Q: What does r2SCAN give for Sn3CoTc2Pa3 (P-62m, No. 189)?
A: The cell volume is 184.7 Å³ and the number of atoms in the cell is 9.